Computed values

crystal & space group & method & result \\
\hline
Hf6CdAg5 & Cmm2 & r2SCAN & unit-cell volume 470.2 Å³; number of formula units Z 2; volume per atom 19.59 Å³ \\
orthorhombic Na2FeI4 & Amm2 & r2SCAN+U+rVV10 & unit-cell volume 474.0 Å³; number of formula units Z 2 \\
tetragonal CoAgAl & I4mm & rev-vdW-DF2 & unit-cell volume (Z = 2) 83.34 Å³ \\
trigonal Hf2Nb3CrN6 & P3m1 & PBEsol & unit-cell volume 125.3 Å³; number of formula units Z 1 \\
monoclinic PtNiCu3Al5 & Cm & r2SCAN & unit-cell volume (Z = 2) 276.8 Å³ \\
TiPt2 & Immm & PBEsol & unit-cell volume (Z = 2) 89.72 Å³; volume per atom 14.95 Å³ \\
PuBrCl2 & Cc & r2SCAN+U & unit-cell volume (16 atoms) 555.4 Å³; volume per atom 34.71 Å³ \\
cubic KIn3 & Fm-3m & MACE-MPA-0 (machine-learned potential) & unit-cell volume 480.3 Å³; number of atoms in the cell 16; volume per atom 30.02 Å³ \\